WSO6 (space group P4/mmm) by MACE-MPA-0 (machine-learned potential) -> cell volume (Z = 1) 97.58 Å³
Sc5SiTe5 (space group C2/m) by r²SCAN+rVV10 -> cell volume (Z = 2) 577.3 Å³
Ni2TiScSi2 (space group Pmn21) by DFT-r2SCAN -> cell volume 166.0 Å³, number of formula units Z 2
NiPtCo5Fe7 (space group P4mm) by PET-OMat-S (machine-learned potential) -> cell volume 165.6 Å³, number of atoms in the cell 14